Calculated properties

* AgSF6 (Fm-3m): PET-MAD-S 1.6 (machine-learned potential) lowest zone-center optical phonon frequency (negative if imaginary) -27.91 cm-1
* Ra2ZrSnO6 (Fm-3m), +1% equibiaxial strain in (001): DFT (PBEsol) lowest zone-center optical phonon frequency (negative if imaginary) 88.94 cm-1, average high-frequency dielectric constant 4.817, isotropically averaged refractive index n(λ → ∞) 2.195, optical anisotropy Δn (ne − no) 0.000
* ZrNiCuAl (F-43m), +0.75% biaxial strain in the (001) plane: EAM (force field) lowest zone-center optical phonon frequency (negative if imaginary) 160.6 cm-1
* Ca3LaFe4C4 (I4mm), -1.5% biaxial strain in the (100) plane: DFT (PBEsol) lowest zone-center optical phonon frequency (negative if imaginary) 92.89 cm-1
* trigonal Se: rev-vdW-DF2 lowest zone-center optical phonon frequency (negative if imaginary) 122.0 cm-1, orientation-averaged phonon thermal conductivity at 300 K 2.736 W/(m·K), c-axis κ_lat at 300 K 4.961 W/(m·K), isotropic average of the lattice thermal conductivity tensor at 300 K in the absence of isotopic disorder 2.789 W/(m·K); vs expt.: thermal conductivity 2.04 W/(m K) (300 K), thermal conductivity 4.52 W/(m K) (gray, along c, 300 K)
* TaPt4 (I4/m): DFT (PBEsol) lowest zone-center optical phonon frequency (negative if imaginary) 101.2 cm-1
* ordered Sn0.25Ge0.625Si0.125 (P3m1), +3% strain along [0001], no Poisson relaxation: r2SCAN meta-GGA lowest zone-center optical phonon frequency (negative if imaginary) 45.24 cm-1
* InGa3Te2Se2 (R3m), -1% equibiaxial strain in (0001): rVV10 lowest zone-center optical phonon frequency (negative if imaginary) 19.06 cm-1
* ZnSiN2 (I-42d), +1% biaxial strain in the (110) plane: HSE06 hybrid DFT lowest zone-center optical phonon frequency (negative if imaginary) 184.0 cm-1
* HgCd4SeTe4 (R3m), +1.5% equibiaxial strain in (0001): DFT (PBEsol) lowest zone-center optical phonon frequency (negative if imaginary) 18.43 cm-1
* LaSc3O6 (R-3): r2SCAN meta-GGA lowest zone-center optical phonon frequency (negative if imaginary) 74.12 cm-1, orientation-averaged phonon thermal conductivity at 300 K 4.481 W/(m·K), lattice thermal conductivity perpendicular to the c axis at 300 K 5.045 W/(m·K), isotropic average of the lattice thermal conductivity tensor at 300 K in the absence of isotopic disorder 4.481 W/(m·K)
* CoPdZn10 (C2/m): DFT (PBEsol) lowest zone-center optical phonon frequency (negative if imaginary) 90.87 cm-1
* Co2PtNi (Pmma): EAM (force field) lowest zone-center optical phonon frequency (negative if imaginary) 94.43 cm-1
* RbHS (Cmcm), under 3 GPa: r2SCAN meta-GGA lowest zone-center optical phonon frequency (negative if imaginary) 53.77 cm-1, average high-frequency dielectric constant 3.058, isotropically averaged refractive index n(λ → ∞) 1.749
* tetradymite-type Sb2SeTe2: PBEsol+D3(BJ)-ATM lowest zone-center optical phonon frequency (negative if imaginary) 53.05 cm-1
* CaLaNi2Si4 (Amm2), under 4 GPa: PET-MAD-S 1.6 (machine-learned potential) lowest zone-center optical phonon frequency (negative if imaginary) 89.89 cm-1